Calculated properties

[DFT (r2SCAN)] BaPd2Zn [Pmmn, #59]: small-sphere absorption in water over the 400–700 nm range = 24 μm²/μm³, small-sphere absorption in water over the 700–1350 nm range = 6.3 μm²/μm³
[DFT (r2SCAN)] HfAuSi [Pnma, #62]: small-sphere absorption in water over the 400–700 nm range = 12 μm²/μm³, small-sphere absorption in water over the 700–1350 nm range = 5.4 μm²/μm³
[DFT (r2SCAN)] Y4Pt2O [P21/m, #11]: small-sphere absorption in water over the 400–700 nm range = 27 μm²/μm³, small-sphere absorption in water over the 700–1350 nm range = 7.3 μm²/μm³
[DFT (r2SCAN)] BaMgZn [C2/m, #12]: small-sphere absorption in water over the 400–700 nm range = 23 μm²/μm³, small-sphere absorption in water over the 700–1350 nm range = 7.4 μm²/μm³
[DFT (r2SCAN)] Pd8InSi2 [C2/m, #12]: small-sphere absorption in water over the 400–700 nm range = 22 μm²/μm³, small-sphere absorption in water over the 700–1350 nm range = 5.3 μm²/μm³
[DFT (r2SCAN)] AgGa9Al2 [C2/m, #12]: small-sphere absorption in water over the 400–700 nm range = 4.6 μm²/μm³, small-sphere absorption in water over the 700–1350 nm range = 1.6 μm²/μm³
[DFT (r2SCAN)] V2Mn3Ga [Cmmm, #65]: small-sphere absorption in water over the 400–700 nm range = 10 μm²/μm³, small-sphere absorption in water over the 700–1350 nm range = 5.0 μm²/μm³
[r²SCAN+U] Tl2Ni2O5 [P4/mmm, #123]: small-sphere absorption in water over the 400–700 nm range = 18 μm²/μm³, small-sphere absorption in water over the 700–1350 nm range = 14 μm²/μm³
[DFT (r2SCAN)] Sc3TaAl8 [R3m, #160]: small-sphere absorption in water over the 400–700 nm range = 12 μm²/μm³, small-sphere absorption in water over the 700–1350 nm range = 3.3 μm²/μm³
[DFT (r2SCAN)] Y4Ru3Pd [P4/mmm, #123]: small-sphere absorption in water over the 400–700 nm range = 20 μm²/μm³, small-sphere absorption in water over the 700–1350 nm range = 6.6 μm²/μm³
[DFT (r2SCAN)] CaPt [P63/mmc, #194]: small-sphere absorption in water over the 400–700 nm range = 18 μm²/μm³, small-sphere absorption in water over the 700–1350 nm range = 7.8 μm²/μm³
[DFT (r2SCAN)] Ca2MgZn4Ge3 [P-4m2, #115]: small-sphere absorption in water over the 400–700 nm range = 10 μm²/μm³, small-sphere absorption in water over the 700–1350 nm range = 5.7 μm²/μm³
[DFT (r2SCAN)] Ag5HgSbO6 [P-31c, #163]: small-sphere absorption in water over the 400–700 nm range = 6.7 μm²/μm³, small-sphere absorption in water over the 700–1350 nm range = 1.7 μm²/μm³
[DFT (r2SCAN)] YAg8In3 [P3m1, #156]: small-sphere absorption in water over the 400–700 nm range = 15 μm²/μm³, small-sphere absorption in water over the 700–1350 nm range = 2.3 μm²/μm³
[r²SCAN+rVV10] BaZr4Te8 [R-3m, #166]: small-sphere absorption in water over the 400–700 nm range = 14 μm²/μm³, small-sphere absorption in water over the 700–1350 nm range = 7.4 μm²/μm³
[DFT (r2SCAN)] SrLaAu2 [Fm-3m, #225]: small-sphere absorption in water over the 400–700 nm range = 36 μm²/μm³, small-sphere absorption in water over the 700–1350 nm range = 8.0 μm²/μm³